Computed values

| compound | space group | theory | occupation n_2p per C atom | carbon 2p band centre (filled states only, valence band top at zero) [eV] | occupation n_3p per S atom | sulfur 3p band centre (filled states only, valence band top at zero) [eV] | occupation n_4p per Br atom | bromine 4p band centre (filled states only, valence band top at zero) [eV] |
|---|---|---|---|---|---|---|---|---|
| C10H9AuBrNS | P-1 | r2SCAN+rVV10 | 2.8 | -4.56 | 3.7 | -3.60 | 5.6 | -1.21 |